Calculated properties

When glassy Co61B23P10Sc6 is calculated with r²SCAN (remark: a learned potential made the glass), the dens. is 7.235 g/cc and the formation energy per atom (E_form) is -0.194 eV per atom. When BaGeO2 (space group Cmcm) is calculated with r²SCAN, the crystallographic density D_x is 5.01 g/cc, the signed distance to the hull of all other phases (positive above) is 99 meV/atom and the cohesive energy per atom is 5.18 eV per atom. When VZnO3 (space group C2/c) is calculated with r2SCAN+U, the crystallographic density D_x is 5.06 g/cc. When Cr3TiTe6 (space group P-31m) is calculated with SCAN, the crystallographic density D_x is 6.29 g/cc and the D(E_F) is 0.33 per eV per atom. We ran r²SCAN on Rh6CaSi3As (space group P-6m2) and found that its crystallographic density D_x is 8.39 g/cc, its signed distance to the hull of all other phases (positive above) is 56 meV/atom, its cohesive energy per atom is 5.54 eV per atom and its D(E_F) is 0.33 per eV per atom. We ran r²SCAN on titanium monosulfide (TiS) (space group P-6m2) and found that its crystallographic density D_x is 4.47 g/cc, its signed distance to the hull of all other phases (positive above) is -124 meV/atom, its cohesive energy per atom is 5.47 eV per atom and its D(E_F) is 0.15 per eV per atom. Measurements on TiS (hexagonal, P63/mmc) find a density of 4.46 g/cm³ (theoretical density). We ran r2SCAN+rVV10 on 71SnO2-29In2O3 glass (mol%) (remark: a learned potential made the glass) and found that its dens. is 6.721 g/cc, its Young's modulus E is 123.992 GPa, its average cation coordination number is 5.879, its bond length averaged over all bonds is 2.114 Å and its formation energy per atom (E_form) is -1.773 eV per atom. We ran r2SCAN+rVV10 on LiAsSeS (space group Cc) and found that its crystallographic density D_x is 3.81 g/cc, its signed distance to the hull of all other phases (positive above) is 27 meV/atom and its cohesive energy per atom is 3.28 eV per atom. When antimony sulfoiodide (SbSI) (space group Pnma) is calculated with r2SCAN+rVV10 (remark: elastically unstable), the crystallographic density D_x is 4.75 g/cc. As measured, SbSI (Pnma) has a density of 5.33 g/cm³ (308 K, X-ray). We ran r²SCAN on PbAgLiF6 (space group P312) and found that its crystallographic density D_x is 5.692 g/cc, its mean NN distance is 2.133 Å, its a is 5.652 Å, its cell length c is 4.597 Å and its average distance from the Li site to its 6 nearest neighbors is 2.150 Å. When ZnMg3 (space group P63/mmc) is calculated with r²SCAN, the crystallographic density D_x is 2.93 g/cc, the cohesive energy per atom is 1.68 eV per atom and the D(E_F) is 0.295 per eV per atom. As measured, ZnMg3 (amorphous) has a density of 2.65 g/cm³ (metallic glass). We ran r²SCAN on HoPaO4 (space group P42/mmc) and found that its crystallographic density D_x is 10.01 g/cc and its signed distance to the hull of all other phases (positive above) is -161 meV/atom.